Calculated properties

According to DFT-PBEsol, Mg$_5$CdS$_6$ in Cm has a max. Γ phonon freq. (computed cell) of 344.8 cm-1 and an energy of mixing ΔE$_{mix}$ (reference states: CdS and MgS, both in space group F$\bar{4}$3m) of -0.490 meV/atom.
At the DFT-r2SCAN level, wurtzite MgO in P63mc shows a max. Γ phonon freq. (computed cell) of 584.7 cm-1.
At the DFT-r2SCAN level, Ca2HgGe in I4/mmm shows a max. Γ phonon freq. (computed cell) of 215.2 cm-1.
At the PET-OMAD-S (machine-learned potential) level, In$_5$AlGa$_2$N$_8$ in Cm shows a max. Γ phonon freq. (computed cell) of 671.0 cm-1 and an energy of mixing ΔE$_{mix}$ (reference states: In$_5$Al$_3$N$_8$ and In$_5$Ga$_3$N$_8$, both in space group Cm) of 0.984 meV/atom.
According to PET-OMat-S (machine-learned potential), In$_4$Ga$_2$NPSb$_4$ in Pmm2 has a max. Γ phonon freq. (computed cell) of 455.1 cm-1.
According to DFT-r2SCAN, ordered Si$_{0.625}$Ge$_{0.375}$ in P$\bar{4}$3m has a max. Γ phonon freq. (computed cell) of 473.3 cm-1.
At the Stillinger-Weber (force field) level, ordered Zn$_{0.5}$Cd$_{0.5}$Se in Cmmm shows a max. Γ phonon freq. (computed cell) of 353.2 cm-1 and an energy of mixing ΔE$_{mix}$ (reference states: CdSe and ZnSe, both in space group P42/mnm) of 8.385 meV/atom.